{"compound": "Cu2HgS2", "space_group": "C2", "method": "r2SCAN", "conventional cell volume [Å³]": 394.6, "number of formula units Z": 4}
{"compound": "GaZnIO6", "space_group": "P312, no. 149", "method": "r²SCAN+rVV10", "unit-cell volume (Z = 1) [Å³]": 90.81}
{"compound": "Al3CrO6 (aluminum chromium oxide)", "space_group": "R32, no. 155", "method": "r²SCAN+U", "unit cell volume (hexagonal axes, Z = 12) [Å³]": 1056}
{"compound": "Ir", "method": "RPBE", "volume of the conventional unit cell (4 atoms) [Å³]": 58.77}
{"compound": "MgLaAgSn2 intermetallic", "space_group": "I-4m2, no. 119", "method": "PET-MAD-S 1.6 (machine-learned potential)", "volume of the conventional unit cell (Z = 2) [Å³]": 253.8}
{"compound": "W4Se5Te3", "space_group": "Cm, no. 8", "method": "PET-MAD-S 1.6+D3(BJ) (machine-learned potential)", "unit cell volume [Å³]": 542.5, "number of atoms in the cell": 24}
{"compound": "Pd5Cu2Sn intermetallic", "space_group": "I4/mmm, no. 139", "method": "r2SCAN", "volume of the unit cell [Å³]": 237.4, "number of formula units Z": 2, "volume per atom [Å³]": 14.84}
{"compound": "BaSrO2", "space_group": "P4/mmm", "method": "LDA", "unit cell volume [Å³]": 73.87, "number of formula units Z": 1}
{"compound": "Sr3Mg4Ge4", "space_group": "Immm", "method": "r2SCAN", "unit-cell volume (Z = 2) [Å³]": 533.3}
{"compound": "Ni4Be3P (nickel beryllium phosphide)", "space_group": "Im-3m, no. 229", "method": "r2SCAN", "unit-cell volume (16 atoms) [Å³]": 146.9, "volume per atom [Å³]": 9.180}
{"compound": "Cu2LiSbSe4", "space_group": "I-42m, no. 121", "method": "r2SCAN", "conventional cell volume (Z = 2) [Å³]": 376.0}
{"compound": "Zn6InGa2 intermetallic", "space_group": "P4/mmm, no. 123", "method": "r2SCAN", "unit cell volume (9 atoms) [Å³]": 151.1}